Compound; Symmetry; Theory; Result
VC; P-6m2; MACE-MPA-0 (machine-learned potential); "unit cell volume 18.88 Å³; number of atoms in the cell 2"
CaPd4P2; P42/mnm; r2SCAN meta-GGA; "unit cell volume 224.6 Å³; number of formula units Z 2; volume per atom 16.04 Å³"
Li₂GeMoN₄; I4̄; HSE06 hybrid DFT; unit cell volume (16 atoms) 188.7 Å³
KMnBr2Cl2; R3; DFT (PBE); "cell volume (hexagonal axes) 1911 Å³; number of formula units Z 9"